{"formula": "InAsS3", "sg": "Pnma", "xc": "r2SCAN+rVV10", "unit cell volume [Å³]": 462.2, "number of formula units Z": 4, "volume per atom [Å³]": 23.11}
{"formula": "CoPdSi2", "sg": "P2_1/m", "xc": "MACE-MPA-0 (machine-learned potential)", "volume of the unit cell (8 atoms) [Å³]": 105.1}
{"formula": "CsBe2I5", "sg": "C2", "xc": "HSE12+SOC", "cell volume V (16 atoms) [Å³]": 637.9}
{"formula": "CdZn6O7", "sg": "C2/m", "xc": "LDA", "unit-cell volume (Z = 2) [Å³]": 272.1}